First-principles data

## Ba$_{2}$GdInSe$_{5}$ (Cmc2$_{1}$, orthorhombic)
r2SCAN+rVV10 results
bulk over shear modulus: 1.77
longitudinal sound speed: 3.48 km/s
transverse sound speed: 1.98 km/s
mean sound speed: 2.20 km/s
Debye temperature: 211 K
minimum lattice thermal conductivity: 0.43 W/(m K)